Simulation summary

Rb2AgEuF6 (P-1) by r2SCAN meta-GGA → Bader partial charge averaged over Rb sites 0.91 e, Bader partial charge averaged over Ag sites 0.83 e, Bader partial charge averaged over Eu sites 2.20 e, Bader partial charge averaged over F sites -0.81 e
AcN (P63mc) by r2SCAN meta-GGA → mass density 8.02 g/cm^3, formation energy with respect to competing phases -173 meV per atom, cohesive energy of the solid 5.45 eV/atom
GeF4 (I-43m) by PET-OMat-S+D3(BJ) (machine-learned potential) → lowest zone-centre optic mode frequency (negative when imaginary) 102.4 cm⁻¹
Nb5B6 (010)/trigonal La2O3 (0001) Schottky contact by r2SCAN+rVV10 with HSE06 band edges (remark: this method failed a lab check: a barrier's change between two metals on one substrate) → n-type Schottky barrier 1.35 eV, p-type Schottky barrier 3.92 eV
In3NPAs (Imm2) by DFT (PBEsol) → formation energy from the elements 0.00 eV/atom
Na4Ni5Pd (Cm) by PET-OMat-S (machine-learned potential) → transverse acoustic velocity vT in polycrystalline form 2.251 km s⁻¹, ΘD (elastic) 286.4 K
V13Rh3 (Pm-3m), double counting: fixed, bands: r2scan, kelvin: 600 by r2SCAN+DMFT at 600 K with a fixed double counting → proportion of states on the magnetic ions at the poorer edge of the DMFT band gap, defined as 0 if the gap is absent or set by a broad band 0.00 %
Sn2GeS4 (Cm) by r2SCAN+rVV10 (remark: has imaginary modes; without LO-TO splitting) → top zone-centre optical mode 409 cm⁻¹
Ta2Ni3Se8 (Pbam) by r2SCAN meta-GGA → modulus of rigidity 24.9 GPa, Young's modulus (Y) 59.5 GPa, transverse contraction ratio 0.19, mass density 6.92 g/cm^3, inverse volume compressibility 27.6 GPa, universal anisotropy index (5G_V/GR + KV/KR − 6) 1.6
(20-1)-oriented Cu2ZrTe2Se surface (C2/m), Se-terminated, with Te beneath, from the bulk band edges by r2SCAN meta-GGA → E_vac − E_VBM 4.56 eV
Rb2GeAs2Se6 (P-3) by r2SCAN+rVV10 → atomic volume 28.7 A^3/atom
ordered ZnSe0.6Te0.4 (C2/m) by r2SCAN meta-GGA → D(E) averaged from about 0.2 eV below to about 0.2 eV above EF 0.158 states/eV per atom
CaHf2N3 (Immm) by r2SCAN meta-GGA → calculated Eg (with SOC) 0.00 eV
(11-1)-oriented Cu2RuO5 surface (C2/m), O-terminated, with half a plane of Cu and O beneath by r2SCAN meta-GGA → directionally averaged tensile surface stress -0.4 N/m
Mg4ZrPt5 (P4/mmm) by r2SCAN meta-GGA → inverse volume compressibility 135 GPa
ilmenite ZnSnO3 by r2SCAN meta-GGA → number of 2p electrons per oxygen atom in filled states 5.1, occupied O 2p band centre relative to the VBM -2.32 eV
RhGaGe (Ima2) by r2SCAN meta-GGA → CIE L* 80, CIELAB a* 1, CIELAB b* 9, chroma in the CIE L*a*b* colour space 9
CsSrAlSe3 (Cmcm) by HSE06 hybrid DFT → calculated minimum direct band gap 2.64 eV, calculated Eg (with SOC) 2.61 eV
goslarite (ZnSO4·7H2O) by rVV10 → formation energy from the elements -1.16 eV/atom [experiment: formation enthalpy = -735.79 kcal/mol for ZnSO4(H2O)7, or -1.1817 eV/atom (298 K)]
Ti3TaMn8 (P3m1) by r2SCAN meta-GGA → mean Bader atomic volume of titanium 11.3 Å³, mean Bader atomic volume of tantalum 17.9 Å³, mean Bader atomic volume of manganese 14.8 Å³
Ga5As3S3 (Pmm2) by HSE06+SOC → conductivity-to-relaxation-time ratio (undoped, a direction, 900 K) 0.00021 ×10¹⁸ per Ω m s, conductivity-to-relaxation-time ratio (undoped, b direction, 900 K) 4.8e-05 ×10¹⁸ per Ω m s, c-axis electrical conductivity per relaxation time σ/τ of the undoped material at 900 K 8.5e-05 ×10¹⁸ per Ω m s
Sn3O4 (Pbam) by r2SCAN+SOC (remark: The undoped crystal's own electrons and holes change the coefficient by 10 μV/K or more up to 10¹⁸ per cm³ at 900 K, and the second set's often at heavier doping and lower temperature too. Those values hang on the gap, and on giving electrons and holes the same relaxation time. r2SCAN usually makes a gap too narrow. HSE06 gives these bands a gap of 1.77 eV) → intrinsic thermopower at 600 K -329 μV/K, intrinsic thermopower at 900 K -298 μV/K
Au8Sn2Bi (C2/m) by r2SCAN meta-GGA → CIE L* 88, CIELAB a* 1, CIELAB b* 4, chroma in the CIE L*a*b* colour space 4
ZnPdScF7 (P21212) by r2SCAN meta-GGA → total magnetic moment per atom 0.00 Bohr magnetons per atom